Calculated properties

Compound; Symmetry; Theory; Remark; Result
orthorhombic GeSiS; #21; r2SCAN+rVV10; -; volume of the unit cell (Z = 48) 3269 Å³
orthorhombic Pb2TlSbTe4; #65; r2SCAN+rVV10; -; "cell volume 539.7 Å³; number of atoms in the cell 16; volume per atom 33.73 Å³"
orthorhombic Al6NiPtTi4; #44; PBEsol; -; "volume of the unit cell (Z = 2) 356.9 Å³; volume per atom 14.87 Å³"
rhombohedral VMg4O5; #166; r2SCAN+rVV10; -; unit-cell volume (hexagonal axes, 30 atoms) 279.6 Å³
rock-salt GeSe; -; LDA; -; "cell volume 167.8 Å³; number of atoms in the cell 8"
monoclinic GaAl5Si6P6; #8; r2SCAN+D4; -; "cell volume 729.9 Å³; number of formula units Z 2"
chalcopyrite GaCuSe2; -; LDA; -; "unit cell volume 340.5 Å³; number of atoms in the cell 16; volume per atom 21.28 Å³"
hexagonal Cd3ZnS4; #186; Stillinger-Weber (force field); -; "unit cell volume 376.3 Å³; number of formula units Z 2"
tetragonal IrTi5; #123; r2SCAN; -; "unit-cell volume 98.18 Å³; number of atoms in the cell 6"
monoclinic HgCd2Mg2SeTe4; #8; HSE06; -; "unit-cell volume 666.6 Å³; number of formula units Z 2"
orthorhombic HfAl2O5; #63; r2SCAN; -; volume of the unit cell (Z = 4) 352.6 Å³
trigonal In3Se4; #164; r2SCAN; -; "cell volume (Z = 2) 410.6 Å³; volume per atom 29.33 Å³"
In4TeS3; Pm; PBEsol; doubtful: it relaxed to a cell whose proportions differ from the given one's by over 8%; "conventional cell volume 200.2 Å³; number of atoms in the cell 8"
cubic BiCu3S4; #215; PBEsol; -; cell volume (Z = 1) 158.8 Å³
orthorhombic Au5MgBa3; #62; r2SCAN; -; "cell volume 1027 Å³; number of formula units Z 4"
Mn24SnSi7O32F16; Cm; r2SCAN+U; -; "cell volume 1955 Å³; number of formula units Z 2; volume per atom 12.22 Å³"